Simulation summary

Crystal; Space group; System; Method; Remark; Maximum zone-center phonon frequency (no LO-TO splitting) [cm^-1]
Na2Pt(OH)6; P-3; -; r2SCAN+rVV10; without LO-TO splitting; 3539
AlCuY2; #225; -; r2SCAN meta-GGA; without LO-TO splitting; 252
NbBrCl; P3m1; -; r2SCAN+D3(BJ); "doubtful: the cells may be in different spin or electronic states, so their differences needn't come from the stated change; without LO-TO splitting"; 306
Al2SrTe4; #125; -; r2SCAN+rVV10; without LO-TO splitting; 370
As4Ca3In2; #58; -; r2SCAN+rVV10; without LO-TO splitting; 248
B3N2P; #119; under biaxial strain of -1.5% in the (110) plane; r2SCAN meta-GGA; without LO-TO splitting; 1073
HfSeH2; R3m; -; HISS; without LO-TO splitting; 1456
Si2Ge3C; Imm2; at 5 GPa; DFT (PBEsol); without LO-TO splitting; 676
Pd2PtSc; #123; -; HSE06 hybrid DFT; without LO-TO splitting; 207
CaBiSbF8; Cm; -; r2SCAN+D3(BJ); without LO-TO splitting; 594
Ru; P63/mmc; -; r2SCAN meta-GGA; without LO-TO splitting; 231
Al2SeTe3Zn; #1; -; DFT (PBEsol); without LO-TO splitting; 343